DFT results

MnAgAu (I4mm) by r2SCAN → size of the spin moment per manganese atom with spin-orbit interaction included 4.15 μ_B, net spin magnetic moment including spin–orbit interaction 4.21 μB per formula unit
monoclinic PdAlTe4 (C2/m) by r2SCAN+rVV10 → average volume of palladium atoms by Bader partitioning 18.2 Å^3, average volume of aluminum atoms by Bader partitioning 7.6 Å^3, average volume of tellurium atoms by Bader partitioning 32.3 Å^3
orthorhombic TbRuGe (Pnma) by r2SCAN → Tb 5d PDOS at EF (states/eV/Tb atom) 0.68, Ru 4d PDOS at EF (states/eV/Ru atom) 0.87, Ge 4s PDOS at EF (states/eV/Ge atom) 0.022, Ge 4p PDOS at EF (states/eV/Ge atom) 0.48
tetragonal CaNi2SiP (I4mm) by r2SCAN → Im ε_inter at ħω = 0.5 eV 53, Im ε_inter at ħω = 0.75 eV 38, Im ε_inter at ħω = 1 eV 20, Im ε_inter at ħω = 1.25 eV 16, Im ε_inter at ħω = 1.5 eV 13, Im ε_inter at ħω = 2 eV 7.7
orthorhombic La4GaSbO (Cmcm) by r2SCAN+rVV10 → net spin magnetic moment including spin–orbit interaction 1.35 μB per formula unit
tetragonal Ti2Ga (I4/mmm), silicon substituting for gallium (Si_Ga), 1 out of 9 by BEEF-vdW → density of states within about 0.4 eV of the Fermi energy 0.895 states/eV per atom
hexagonal MgCuP (P-62m) by PET-OMAD-S (machine-learned potential) → softest optical mode frequency at q = 0 (negative if unstable) 83.73 cm^-1
hexagonal Cr4GaC2S (P-6m2) by r2SCAN → number of electrons in occupied 3d states per Cr atom 4.9, mean energy of the filled chromium 3d states measured from the Fermi level -2.75 eV, number of electrons in occupied 4s states per Ga atom 1.2, mean energy of the filled gallium 4s states measured from the Fermi level -6.35 eV, number of electrons in occupied 4p states per Ga atom 2.1, mean energy of the filled gallium 4p states measured from the Fermi level -3.19 eV
monoclinic Na2Tl2PdO6 (C2/m) by r2SCAN → average net Bader charge per Na atom 0.88 e, average net Bader charge per Tl atom 1.51 e, average net Bader charge per Pd atom 1.48 e, average net Bader charge per O atom -1.04 e
hexagonal LuNi3Si2 (P6/mmm), +1% (0001) biaxial strain by r2SCAN → a 5.130 Å, cell length c 3.564 Å, crystal density 8.325 g/cc, mean distance to the closest neighbouring atom 2.425 Å, shortest Lu nearest-neighbour distance 2.962 Å, longest Lu–X distance (X = first-shell neighbor) 3.123 Å
triclinic Fe3Al3Ge2 (P-1) by PBEsol+DMFT at 600 K with a fixed double counting → proportion of states on the magnetic ions at the poorer edge of the DMFT band gap, defined as 0 if the gap is absent or set by a broad band 0.00 %, mean persistent Fe moment (DMFT) 0.50 μ_B
cubic magnesium oxide (Fm-3m) by revPBE+D3 → calculated direct band gap 4.93 eV; vs measured: band gap = 7.8 eV (magnesia)
Pm-3m LaMg(100)/P63/mmc Co(10-10) junction by r2SCAN+rVV10 → interfacial work of separation 3.07 J m-2, closest atomic contact across the interface 2.74 Å, contact potential -2.31 eV
orthorhombic Be2PoTe (Pna21) by HSE06+D3 → calculated band gap 2.5 eV
rhombohedral SrAg2Zn (R-3m) by N12 → volume per atom 24 Å3/atom
monoclinic BeCuGaSe3 (Cm) by PBEsol → softest optical mode frequency at q = 0 (negative if unstable) 66.20 cm^-1
tetragonal Li2Mn2As2H (I4/mmm) by r2SCAN → wavelength at the reflectance minimum 530 nm, minimum reflectance of the dip 27 %
Sr3Pd6PtB2 (R-3m) by r2SCAN → density of states at the Fermi energy including spin-orbit interaction 0.19 per eV per atom
P63/mmc CuAlO2(11-20)/P63mc AlN(11-20) junction by r2SCAN+rVV10 → interfacial work of separation 2.10 J m-2, closest atomic contact across the interface 1.88 Å, interface dipole -0.04 eV
monoclinic Y2Ru2CP2 (C2/m) by r2SCAN → C46 -11.3 GPa
tetragonal Ta3W4C2 (I4/mmm) by r2SCAN → formation energy -0.3 eV/atom
cubic CaLiLuIn (F-43m) by SevenNet-l3i5 (machine-learned potential) → isotropic shear modulus μ (Hill approximation) 14.56 GPa, Hill-averaged Young's modulus 38.87 GPa, single-crystal elastic constant C11 49.98 GPa, single-crystal elastic constant C12 33.93 GPa, single-crystal elastic constant C44 21.67 GPa, Poisson's ratio (Voigt–Reuss–Hill average) 0.335
hexagonal La3ZrP5 (P63/mcm) by r2SCAN → magnitude of the Zr quadrupole coupling constant 17.0 MHz, highest Zr NQR frequency 5.10 MHz
triclinic Sr5FeMo4O15 (P1) by r2SCAN+U → G 86.5 GPa, E-modulus 222 GPa, Poisson's ratio 0.28, crystal density 5.85 g/cc, B 169 GPa, universal anisotropy index A^U 0.13